Task: estimate the PET-OMat-S (machine-learned potential) result for hafnium zirconium tungsten carbide (HfZrWC) (P-6m2).
Answer: conventional cell volume (Z = 2) 132.0 Å³

Q: What does r2SCAN give for intermetallic Ag7Cu2 (C2/m)?
A: The cell volume is 288.1 Å³, the number of formula units Z is 2 and the volume per atom is 16.01 Å³.

Task: estimate the r2SCAN result for Au4IN (I-4m2).
Answer: cell volume V 239.5 Å³ and number of atoms in the cell 12

Task: estimate the BEEF-vdW result for KS2Sb (P-3m1).
Answer: unit-cell volume 109.1 Å³ and number of formula units Z 1

Task: estimate the PBEsol result for intermetallic Co7Au (Fm-3m).
Answer: conventional cell volume 360.1 Å³ and number of formula units Z 4

Task: estimate the PET-OMat-S (machine-learned potential) result for MoRuSi3VZr3 (Pm).
Answer: unit cell volume 147.9 Å³ and number of formula units Z 1

Task: estimate the r2SCAN+rVV10 result for potassium thallium scandium chloride (K2TlScCl6) (R3).
Answer: volume of the conventional unit cell (hexagonal axes) 915.9 Å³ and number of formula units Z 3

Q: What does RPBE give for L12 Al3Li?
A: The cell volume is 66.72 Å³, the number of atoms in the cell is 4 and the volume per atom is 16.68 Å³.

Task: estimate the r2SCAN+U result for thallium manganese oxide (TlMn3O8) (C2/m).
Answer: conventional cell volume (24 atoms) 334.3 Å³

Task: estimate the PBE+U result for CoGe2LuO7 (Cmme).
Answer: unit cell volume (Z = 4) 487.1 Å³

Task: estimate the HSEsol result for GePdRu3Si2Zr2 (Amm2).
Answer: cell volume (Z = 2) 269.6 Å³ and volume per atom 14.98 Å³

Task: estimate the MACE-MPA-0 (machine-learned potential) result for strontium hafnium tin oxide (Sr2HfSnO6) (I4/m).
Answer: unit cell volume 275.4 Å³ and number of formula units Z 2

Q: What does PET-MAD-S 1.6+D3(BJ) (machine-learned potential) give for cadmium zinc telluride (Cd2ZnTe3) (P3m1)?
A: The unit cell volume (Z = 1) is 193.5 Å³.

Q: What does PBEsol give for Sr2Cl2BrI (R3m)?
A: The cell volume (hexagonal axes) is 601.8 Å³ and the number of formula units Z is 3.

Q: What does rigid-ion Morse (force field) give for strontium aluminum zirconium oxide (SrAl2ZrO6) (P4/mmm)?
A: The unit cell volume is 101.7 Å³, the number of formula units Z is 1 and the volume per atom is 10.17 Å³.

Q: What does r2SCAN give for AlB2-type B2Sc?
A: The unit cell volume (3 atoms) is 30.15 Å³ and the volume per atom is 10.05 Å³.

Task: estimate the PBEsol result for ScZn4Al (F-43m).
Answer: unit cell volume (24 atoms) 374.9 Å³

Task: estimate the r2SCAN result for intermetallic Sc4Pd5Pt (C2/m).
Answer: conventional cell volume (20 atoms) 339.6 Å³

Q: What does PBEsol give for intermetallic Ta2V (P4/nmm)?
A: The conventional cell volume is 97.14 Å³, the number of atoms in the cell is 6 and the volume per atom is 16.19 Å³.

Q: What does r2SCAN give for intermetallic Tm3Mg5Pd8 (Pm-3m)?
A: The cell volume (Z = 1) is 280.8 Å³.

Task: estimate the revTPSS result for potassium gold zirconium telluride (K2Au2ZrTe4) (C222).
Answer: cell volume V 584.7 Å³ and number of formula units Z 2

Q: What does PBE give for B2 HfRu (Pm-3m)?
A: The cell volume V (2 atoms) is 34.24 Å³ and the volume per atom is 17.12 Å³.

Task: estimate the PBEsol result for ordered Ge0.5Si0.5O2 (C222_1).
Answer: cell volume (24 atoms) 350.0 Å³ and volume per atom 14.58 Å³

Q: What does PBEsol give for Zn2Hg2SeTe3 (Cm)?
A: The unit-cell volume (16 atoms) is 477.7 Å³.

Q: What does PET-MAD-S 1.6 (machine-learned potential) give for 2H-CuGaO2 (P6_3/mmc)?
A: The cell volume V (Z = 2) is 87.23 Å³ and the volume per atom is 10.90 Å³.

Task: estimate the r2SCAN+rVV10 result for GeSSe3Sn (Cm).
Answer: cell volume 288.4 Å³, number of formula units Z 2 and volume per atom 24.03 Å³

Q: What does PET-OMAD-S (machine-learned potential) give for tantalum niobium oxide (TaNbO5) (Pmc2_1)?
A: The volume of the conventional unit cell is 246.0 Å³ and the number of atoms in the cell is 14.

Task: estimate the HISS result for Ti2V10Cr3Mo (Pmmm).
Answer: unit cell volume (Z = 1) 209.9 Å³ and volume per atom 13.12 Å³

Task: estimate the PBEsol result for BiCa2Pb2SSb (I4mm).
Answer: unit cell volume 435.7 Å³, number of atoms in the cell 14 and volume per atom 31.12 Å³

Task: estimate the r2SCAN result for sodium lithium aluminum phosphide (Na2LiAl2P3) (C222_1).
Answer: conventional cell volume 606.4 Å³ and number of atoms in the cell 32

Q: What does r2SCAN give for Ta2IrAl3 (P63/mmc)?
A: The cell volume V (Z = 2) is 183.0 Å³.

Q: What does r2SCAN give for C14 Ni3SiTi2?
A: The cell volume is 148.4 Å³, the number of formula units Z is 2 and the volume per atom is 12.37 Å³.